Calculated properties

According to r2SCAN meta-GGA, ZrNbC2 [P-3m1] has a compression modulus of 269 GPa.
According to r2SCAN meta-GGA, Ti5MoIn2 [I4/mmm] has an electronic DOS at the Fermi energy of 0.59 per eV per atom.